DFT results

crystal & space group & system & functional & remark & result \\
\hline
Ce3WN6 (cerium tungsten nitride) & Cmc2_1 & - & DFT-r2SCAN & - & E_hull 0.0 meV/atom; cohesive energy 6.29 eV/atom; ρ 7.61 g/cm3; formation energy E_f calculated with spin–orbit coupling (SOC) -1.425 eV/atom \\
Ga2TeSe4 & I4/m & electron carriers & HSE06 + SOC & - & thermoelectric power (TEP) at 300 K with doping of 1e+18 per cubic centimetre -481 uV/K; thermoelectric power (TEP) at 300 K with doping of 1e+19 per cubic centimetre -289 uV/K; thermoelectric power (TEP) at 300 K with doping of 1e+20 per cubic centimetre -134 uV/K; thermoelectric power (TEP) at 300 K with doping of 1e+21 per cubic centimetre -53 uV/K \\
K3UI2Br6 & C2/m & - & r2SCAN+U & - & occupied I 5p band center relative to the valence band maximum -0.24 eV; occupation n_4p per Br atom 5.3; occupied Br 4p band center relative to the valence band maximum -2.38 eV \\
ScNiRuP2 (scandium nickel ruthenium phosphide) & I-4m2 & - & DFT-r2SCAN & - & spectral reflectance R(λ) at 450 nm 49 %; spectral reflectance R(λ) at 550 nm 48 %; spectral reflectance R(λ) at 633 nm 52 %; spectral reflectance R(λ) at 650 nm 53 % \\
Sr2MgRhO6 (strontium magnesium rhodium oxide) & I4/m & - & DFT-HSE06 & - & E_f -1.94 eV/atom \\
Sc3TiIr4 intermetallic & P4/mmm & - & DFT-r2SCAN & - & D(EF) 0.41 per eV per atom \\
PdN2O2 & R-3m & - & DFT-HSE06 & - & theoretical smallest direct gap 3.50 eV; theoretical band-gap energy (incl. SOC) 3.01 eV \\
BaMgCoN2 (barium magnesium cobalt nitride) & C2/m & - & Boltzmann equation in r2SCAN & without scattering by spins & max-to-min anisotropy ratio of the phonon thermal conductivity at 300 K from r²SCAN BTE calculations 1.70; minimum principal component of κph(300 K) from the BTE at the r²SCAN level 3.40 W/m·K; r2SCAN direction-averaged lattice thermal conductivity κL at 300 K 4.62 W/m·K \\